Computed values

At the DFT-r2SCAN level, tetragonal YOF shows an electron-phonon contribution to the band gap temperature coefficient at 300 K (fixed lattice) of -1.09 meV/K, a zero-point vibrational correction to the bandgap without lattice expansion of -596 meV and an explicit electron-phonon contribution to the Eg shift at 300 K (zero-point plus thermal) of -773 meV. At the DFT-r2SCAN level, Sr2BN2F [Pnma] shows an electron-phonon contribution to the band gap temperature coefficient at 300 K (fixed lattice) of -0.83 meV/K, a zero-point vibrational correction to the bandgap without lattice expansion of -377 meV and an explicit electron-phonon contribution to the Eg shift at 300 K (zero-point plus thermal) of -516 meV.